Calculations on Br<sub>2</sub>CeFr<sub>2</sub>I<sub>4</sub> (space group Imm2) with r²SCAN+rVV10 yield a net magnetization of 0.00 μ_B/atom.

Calculations on BiCa<sub>2</sub>NSr (space group Pmma) with r²SCAN yield a net magnetization of 0.00 μ_B/atom.

With r²SCAN, we obtain for BaO<sub>6</sub>Sr<sub>2</sub>Te (space group I-4) a net magnetization of 0.00 μ_B/atom.

With r²SCAN, we obtain for Ca<sub>4</sub>Ga<sub>3</sub>Si<sub>5</sub> (space group P-6m2) a net magnetization of 0.00 μ_B/atom.

Calculations on FeNbRu<sub>2</sub> (space group P4/mmm) with r²SCAN yield a net magnetization of 0.00 μ_B/atom.

Calculations on FeO<sub>6</sub>Pb<sub>2</sub>Ta (space group Fm-3m) with PBEsol yield a net magnetization of 0.50 μ_B/atom.

Calculations on Bi<sub>3</sub>Mg<sub>4</sub>Na<sub>4</sub>Sb (space group Pmc2<sub>1</sub>) with r²SCAN+rVV10 yield a net magnetization of 0.00 μ_B/atom.

With BEEF-vdW, we obtain for Fe<sub>2</sub>Se<sub>3</sub> (space group Cc) a net magnetization of 0.00 μ_B/atom.

Calculations on Hg<sub>7</sub>O<sub>36</sub>Sr<sub>5</sub>Ti<sub>12</sub> (space group P-1) with r²SCAN yield a net magnetization of 0.00 μ_B/atom.

With r²SCAN+rVV10, we obtain for K2OsCOBr5 (space group Pnma) a net magnetization of 0.00 μ_B/atom.

With r²SCAN+rVV10, we obtain for N<sub>2</sub>SiSr (space group P2<sub>1</sub>/c) a net magnetization of 0.00 μ_B/atom.

Calculations on Eu3Ga8 (space group Immm) with r²SCAN yield a net magnetization of 1.91 μ_B/atom.

Calculations on MoNbTi (space group P4/nmm) with r²SCAN yield a net magnetization of 0.00 μ_B/atom.

With r²SCAN, we obtain for ScMn3Fe3P4 (space group P-6m2) (remark: the magnetic order is undecided) a net magnetization of 1.09 μ_B/atom.

Calculations on Cu<sub>2</sub>Li<sub>2</sub>Te<sub>3</sub>Zn (space group P6<sub>3</sub>mc) with r²SCAN yield a net magnetization of 0.00 μ_B/atom.

With r²SCAN+rVV10, we obtain for CrRbTe (space group P4/nmm) a net magnetization of 0.00 μ_B/atom.

With PBE, we obtain for Cl<sub>3</sub>MoS<sub>2</sub> (space group P-1) a net magnetization of 0.00 μ_B/atom.

With r²SCAN, we obtain for Ba<sub>2</sub>NNbO<sub>3</sub> (space group Imm2) a net magnetization of 0.00 μ_B/atom.

With r²SCAN, we obtain for ThCoNi4 (space group Amm2) a net magnetization of 0.41 μ_B/atom.

Calculations on CdPd<sub>2</sub>Zn (space group P4/mmm) with PBEsol yield a net magnetization of 0.00 μ_B/atom.

With r²SCAN, we obtain for ErMnSi (space group Pnma) (remark: 4f moments left out) a net magnetization of 0.00 μ_B/atom.

With r²SCAN, we obtain for CoP<sub>2</sub> (space group P2<sub>1</sub>/c) a net magnetization of 0.00 μ_B/atom.

Calculations on Cl<sub>3</sub>TlV (space group Pnma) with r²SCAN+U+rVV10 yield a net magnetization of 0.00 μ_B/atom.

Calculations on AlBCs<sub>2</sub>S<sub>4</sub> (space group Fddd) with r²SCAN+rVV10 yield a net magnetization of 0.00 μ_B/atom.